First-principles data

Sr$_{2}$ZnN$_{2}$ (I4/mmm)
functional: DFT-HSE06
assured hole density-of-states effective mass (HSE06): 2.10 m0
minimum vertical separation between the two lowest conduction bands near the CBM (HSE06, up to 5 eV): 1.48 eV
average effective mass of the heavier carrier (HSE06): 1.08 m0
HSE06 contrast between electron and hole directions: 28.7